Calculated properties

Within r²SCAN+U, orthorhombic CsVO5P (space group P212121) is found to have an energy above hull of 0.0 meV/atom and a density of 3.53 g/cm³.
Within r²SCAN+rVV10, triclinic N2H8TiP4O13 (space group P-1) is found to have a shear modulus of 22.6 GPa, a Young's modulus of 54.7 GPa, a Poisson ratio of 0.21, a density of 2.40 g/cm³, a hydrostatic bulk modulus of 27.5 GPa and a universal anisotropy index of 2.0.
Within r²SCAN+D3(BJ), trigonal TeSbCl (space group P3m1) is found to have a volume of 31.1 Å³ per atom.
Within r²SCAN+rVV10, monoclinic Sc2NaKCl8 (space group P2/m) is found to have a field gradient Vzz (K) of -1.56 ×10²¹ V/m², a field gradient's asymmetry (K) of 0.76, a quadrupole coupling size (K) of 2.27 MHz, a highest NQR line (K) of 1.24 MHz, a field gradient Vzz (Na) of -0.86 ×10²¹ V/m² and a field gradient's asymmetry (Na) of 0.62.
Within HSE06, wolframite InTaO4 (space group P2/c) is found to have a theoretical smallest direct gap of 5.535 eV.
Within r2SCAN, HfZr3P4 (space group Pm-3m) is found to have a mean Bader basin volume (Hf) of 13.5 Å³, a mean Bader basin volume (Zr) of 13.4 Å³ and a mean Bader basin volume (P) of 23.2 Å³.
rhombohedral copper(I) cyanide (CuCN) (space group R3m) (on the lattice of AgCN) was studied in rVV10, where its lowest optical phonon at the zone centre (negative if imaginary) equals 200.4 cm⁻¹.
Within r2SCAN, Sr3In (space group P4/mmm) is found to have a magnetisation of 0.015 T and a spin polarisation at Fermi level of 18 %.
Within PBEsol, monoclinic IrSiS (space group P21/c) is found to have a bulk modulus of 176 GPa.
Within r²SCAN+rVV10, tetragonal SnBa2As2 (space group P4/mbm) is found to have a states at the Fermi level per eV per atom of its element (Ba 5d) of 0.53, a states at the Fermi level per eV per atom of its element (Sn 5s) of 0.040, a states at the Fermi level per eV per atom of its element (Sn 5p) of 0.62, a states at the Fermi level per eV per atom of its element (As 4s) of 0.043 and a states at the Fermi level per eV per atom of its element (As 4p) of 0.25.
monoclinic NpBe2I8 (space group C2/m) was studied in r²SCAN+rVV10, where its mean Bader charge (Be) equals 1.61 e, its mean Bader charge (Np) equals 1.89 e and its mean Bader charge (I) equals -0.64 e.
A mercury vacancy in monoclinic HgMg2Se3 (space group Cc) was studied in r²SCAN+rVV10 with HSE06 band edges, where its unpaired electrons (charge +2) equals 0.00, its unpaired electrons (charge -1) equals 1 and its unpaired electrons (charge -2) equals 0.00.
Within r2SCAN, tetragonal PdMnCaAs2 (space group I-4m2) is found to have a quadrupole coupling size (Mn) of 4.89 MHz, a highest NQR line (Mn) of 1.47 MHz, a field gradient Vzz (As) of 14.2 ×10²¹ V/m², a field gradient's asymmetry (As) of 0.63, a quadrupole coupling size (As) of 107 MHz and a highest NQR line (As) of 56.8 MHz.
Within PET-OMat-S (machine-learned potential), Cd2SnSe2Te (space group C2/m) is found to have a volume of 26.8 Å³ per atom.
Within r2SCAN, orthorhombic AlCr2VB4 (space group Pmmm) is found to have an elastic constant (C44) of 195 GPa, an elastic constant (C55) of 197 GPa and an elastic constant (C66) of 232 GPa.
Within r2SCAN, a (40-3)-oriented monoclinic Al2Fe8Si surface (space group C2/m) is found to have a surface energy of 2.14 J/m².